Calculated properties

orthorhombic MgSiO3 [Imm2]
functional: DFT-r2SCAN
conventional cell volume: 171.8 Å³
number of atoms in the cell: 20
volume per atom: 8.590 Å³

tetragonal Ba2BeN2 [I4/mmm]
functional: DFT-r2SCAN
conventional cell volume (Z = 2): 204.5 Å³

tetragonal MgSc2Pd3 [P4/mmm]
functional: DFT-r2SCAN
conventional cell volume: 103.3 Å³
number of formula units Z: 1
volume per atom: 17.21 Å³

cubic CuBr [Fm-3m]
functional: DFT-r2SCAN
conventional cell volume: 153.4 Å³
number of formula units Z: 4

trigonal Hf5ZrO3 [P31m]
functional: DFT-r2SCAN
conventional cell volume (Z = 1): 138.9 Å³

KAgGeS3 [P21]
functional: DFT-r2SCAN
conventional cell volume: 304.1 Å³
number of formula units Z: 2
volume per atom: 25.34 Å³

monoclinic CuAlSi2As4 [Pc]
functional: DFT-r2SCAN
conventional cell volume (32 atoms): 673.9 Å³
volume per atom: 21.06 Å³

monoclinic HfSn3Se3S5 [Cm]
functional: PBE+D3(BJ)
conventional cell volume: 564.7 Å³
number of formula units Z: 2

beta-AgAlO2
functional: DFT-HSE06
conventional cell volume: 205.5 Å³
number of formula units Z: 4

LiIrPd3Zn3 [R-3m]
functional: DFT-r2SCAN
conventional cell volume (hexagonal axes, 24 atoms): 323.8 Å³

monoclinic LuInTa2O8 [P2]
functional: DFT-r2SCAN
conventional cell volume (12 atoms): 147.3 Å³

PtGe [P63/mmc]
functional: DFT (LDA)
conventional cell volume (4 atoms): 67.15 Å³
volume per atom: 16.79 Å³